Calculated properties

| Crystal | Symmetry | Theory | Occupied As 4s band center relative to the Fermi level [eV] | As 4p PDOS per atom integrated over occupied states | Occupied As 4p band center relative to the Fermi level [eV] |
|---|---|---|---|---|---|
| trigonal Zn2InAs2 | P-3m1 | r2SCAN | -11.05 | 4.3 | -3.19 |